Calculated properties

1. D022 Al<sub>3</sub>Ta, (110) plane strained biaxially by -3.6%: GGA-PBEsol lowest optical phonon at the zone centre (negative if imaginary) 179.7 cm⁻¹
2. Ta<sub>2</sub>ZrC<sub>3</sub> (P-3m1), under uniaxial strain of +1.6% in the [0001] direction: optB88-vdW volume 11.9 Å³/atom
3. TiLi<sub>3</sub>NaSe<sub>4</sub> (P-43m): r2SCAN+rVV10 density 2.95 g/cm³, energy above competing phases 38 meV/atom, cohesive energy 3.75 eV/atom
4. VCsN<sub>2</sub> (Fd-3m): r²SCAN (remark: without LO-TO splitting) highest zone-center phonon 1036 cm-1
5. zinc-blende GeC: GGA-PBE static dielectric constant 11.2
6. Al<sub>3</sub>Ca<sub>2</sub>Na (P6<sub>3</sub>/mmc): PET-OMat, quasi-harmonic to first order (on a structure that the potential relaxed and DFT didn't) mean linear thermal expansion at 300 K by a learned potential 24.7 10⁻⁶/K, thermal expansion along a at 300 K by a learned potential 33.2 10⁻⁶/K, thermal expansion along b at 300 K by a learned potential 33.2 10⁻⁶/K, thermal expansion along c at 300 K by a learned potential 7.8 10⁻⁶/K
7. AuCuBr<sub>4</sub> (I-4), element: Br: r2SCAN+rVV10 with spin-orbit coupling field gradient Vzz at Br 50.41 10²¹ V/m², asymmetry η of the gradient at Br 0.61, quadrupole coupling of ⁷⁹Br 376.3 MHz, quadrupole resonance frequency of ⁷⁹Br 199.6 MHz
8. CsCuCrF6 (Imma): r2SCAN+U density 4.38 g/cm³, energy above competing phases -20 meV/atom
9. r-BN (R3m), nanosheet, 2-layer: LDA (remark: doubtful) surface ionization energy 5.99 eV
10. wurtzite MgSe (P6<sub>3</sub>mc): GGA-PBEsol (remark: without LO-TO splitting) highest zone-center phonon 288 cm-1
11. FeLi<sub>2</sub>O<sub>3</sub> (C2/c): r2SCAN+U density 3.92 g/cm³
12. α′-InAg<sub>3</sub> (Pm-3m), (001)-plane biaxial strain: -1.5%, cell clamped out of plane: r²SCAN (remark: without LO-TO splitting) highest zone-center phonon 161 cm-1